Simulation summary

Rb2FeO4 (space group Pnma) by DFT (r2SCAN) => volume of the conventional unit cell 510.4 Å³, number of atoms in the cell 28
CSi11 (space group C222) by DFT (PBEsol) => volume of the conventional unit cell 336.8 Å³, number of atoms in the cell 24, volume per atom 14.03 Å³
monoclinic MoOCl3 (molybdenum trichloride oxide) (space group P21/c, #14) by r²SCAN+U+rVV10 => volume of the unit cell 457.6 Å³, number of atoms in the cell 20
tetragonal La3AuN3 (space group P4/mmm, #123) by DFT (r2SCAN) => volume of the unit cell 129.3 Å³, number of formula units Z 1
rhombohedral NaBiTe2 (space group R-3m, #166) by DFT (r2SCAN) => cell volume V (hexagonal axes) 395.5 Å³, number of formula units Z 3, volume per atom 32.96 Å³
cubic TiTa2Mo (space group Fm-3m, #225) by PET-MAD-S 1.6 (machine-learned potential) => conventional cell volume (16 atoms) 273.4 Å³
cubic LiBaSrOsO6 (space group F-43m, #216) by DFT (r2SCAN) => cell volume V (40 atoms) 506.4 Å³
hexagonal SrAu2In (space group P63/mmc, #194) by MACE-MPA-0 (machine-learned potential) => unit-cell volume 202.8 Å³, number of atoms in the cell 8, volume per atom 25.35 Å³